Q: What does r²SCAN+rVV10 shifted to the HSE06 gap give for C4H14Ga2N2Se5 (C2/c)?
A: The computed onset above band gap is 0.31 eV, the onset of direct absorption at 10 per μm is 4.26 eV, the direct absorption at 589 nm is 0.00 per μm and the efficiency of an ideal solar cell 0.5 μm thick by direct absorption is 4.7 %.

Q: What does PBEsol+SOC give for the (001) face of RuMn5Nb6 (Immm) (6.5 Å slab)?
A: The surface energy is 2.88 J/m².